Simulation summary

crystal, space group, theory, ab-plane effective electron mass [m₀], effective mass of electrons along the crystallographic c axis [m₀]
Ba2Zr6PCl17, I4/m, r2SCAN+rVV10, 18, 36